First-principles data

crystal  symmetry  system  method  result
gallium(III) phosphate (GaPO4)  I-4, no. 82  (100) surface  DFT (r2SCAN)  γ_surf 1.01 J/m2
Cu2TiAl  P63/mmc, no. 194  -  DFT (r2SCAN)  mean Bader charge on copper atoms -1.43 e; mean Bader charge on titanium atoms 1.40 e; mean Bader charge on aluminum atoms 1.46 e
LiCaWF8  I-4, no. 82  -  r²SCAN+U  electron effective mass in the ab plane 3.9 m0
Hf3CoAl3Si2  P-62m  -  DFT (r2SCAN)  density of states at the Fermi level with spin-orbit coupling 0.42 per eV per atom; cohesive energy including spin-orbit coupling 5.38 eV/atom
CdAsP  P43212, no. 96  -  hybrid DFT (HSE06)  calculated electronic band gap 1.99 eV
CaLa3C  P21/c, no. 14  -  DFT (r2SCAN)  μ_0M_s 0.067 T; P(E_F) 57 %
Y6Zn5Ge  Cmmm, no. 65  -  DFT (r2SCAN)  mean atomic volume 22.5 Å³ per atom
MgScZr2N4  Imma, no. 74  -  DFT (r2SCAN)  Im ε_inter at ħω = 0.5 eV 1.7; Im ε_inter at ħω = 0.75 eV 0.48; Im ε_inter at ħω = 1 eV 0.42; Im ε_inter at ħω = 1.25 eV 1.1; Im ε_inter at ħω = 1.5 eV 0.98; Im ε_inter at ħω = 2 eV 0.29